| Formula | Symmetry | Case | Method | Energy in PBEsol above the mixture of its competing phases [meV per atom] |
|---|---|---|---|---|
| Sc3RhSi3 | No. 62 | compare: mixture | PBEsol against the same mixture relaxed again | -11 |